Simulation summary

Q: What does r²SCAN give for CoAu3 (P-6m2, no. 187)?
A: The total magnetic moment is 0.00 μB per formula unit.

Q: What does PBEsol+U give for Cd2CuC10N4O8H14Cl4 (P-1)?
A: The magnetic moment is 1.00 μB per formula unit.